Computed values

Sr5Ti5O13 in P-1 | r2SCAN meta-GGA | unit cell volume 300.4 Å³ | number of atoms in the cell 23
monoclinic Pb7S3Se4 in #12 | HSE06 hybrid DFT | unit cell volume (Z = 2) 788.5 Å³